Q: What does r2SCAN give for Au₂Mn (space group I4/mmm, No. 139)?
A: The cell volume is 100.4 Å³, the number of atoms in the cell is 6 and the volume per atom is 16.74 Å³.

Q: What does PBE give for Pt2MnGa (space group I4/mmm)?
A: The cell volume (8 atoms) is 120.3 Å³.

Q: What does LDA give for Cs2TlTaSe4 (space group I-42m)?
A: The cell volume (16 atoms) is 537.8 Å³.

Q: What does r2SCAN+rVV10 give for LiAlF4 (space group I-4)?
A: The cell volume is 250.2 Å³ and the number of atoms in the cell is 12.

Q: What does HSE06 give for C₃Hf₂Mo (space group C2/m, No. 12)?
A: The cell volume is 138.8 Å³, the number of formula units Z is 2 and the volume per atom is 11.56 Å³.

Task: estimate the SevenNet-0 (machine-learned potential) result for AlCuNb₄ (space group I422, No. 97).
Answer: cell volume 200.8 Å³ and number of formula units Z 2

Task: estimate the revPBE result for barium zinc pyrophosphate (BaZnP₂O₇) (space group P-1, No. 2).
Answer: cell volume (22 atoms) 326.0 Å³

Task: estimate the r2SCAN result for cubic gallium(III) arsenide.
Answer: cell volume (8 atoms) 182.1 Å³

Task: estimate the HSE06 result for MnP-type zirconium monotelluride (space group Pnma, No. 62).
Answer: cell volume (8 atoms) 193.9 Å³ and volume per atom 24.24 Å³

Q: What does r2SCAN+rVV10 give for Bi₂GaLa (space group P6/mmm, No. 191)?
A: The cell volume is 701.3 Å³, the number of atoms in the cell is 24 and the volume per atom is 29.22 Å³.

Q: What does LDA give for AgAl₃ (space group P6₃/mmc, No. 194)?
A: The cell volume (Z = 2) is 139.5 Å³.

Task: estimate the HSE06 result for BaO₆RuTe (space group P312, No. 149).
Answer: cell volume 137.6 Å³, number of formula units Z 1 and volume per atom 15.29 Å³